DFT results

Pb2Cd(BO3)2 (No. 12) by r²SCAN => electric field gradient (EFG) Vzz at lead nuclei -15.4 ×10²¹ V/m², EFG asymmetry (Pb) 0.73, electric field gradient (EFG) Vzz at cadmium nuclei 11.7 ×10²¹ V/m², EFG asymmetry (Cd) 0.27, electric field gradient (EFG) Vzz at boron nuclei 2.62 ×10²¹ V/m², EFG asymmetry (B) 0.18
Y3Si6N11 (No. 100) by r²SCAN => compression modulus 153 GPa
Fe2AlSi (Fm-3m) by r²SCAN => computed energy band gap 0.00 eV
UNiRuPt (Pmmm) by r²SCAN => average Bader charge of U 1.40 e, average Bader charge of Ni -0.09 e, average Bader charge of Ru -0.37 e, average Bader charge of Pt -0.94 e
YPbSnGe (No. 63), (1 5 1) face by r²SCAN => workfunction 4.02 eV
C14H11FN2O3 (No. 9) by HSE => computed energy band gap 2.56 eV
BaPtZn2Si (No. 107) by r²SCAN => phonon-limited basal-plane resistivity at room temperature 30.47 μΩ·cm, phonon resistivity ρph parallel to c at room temperature 18.00 μΩ·cm, λ 0.420, mean free path of electrons at room temperature 8.586 nm
Ti2Mn2CoRhGe2 (No. 115) by r²SCAN => number of 4d electrons per rhodium atom in filled states 8.3, occupied Rh 4d band center relative to the valence band maximum -3.93 eV, number of 4s electrons per germanium atom in filled states 1.3, occupied Ge 4s band center relative to the valence band maximum -10.35 eV, number of 4p electrons per germanium atom in filled states 3.1, occupied Ge 4p band center relative to the valence band maximum -4.66 eV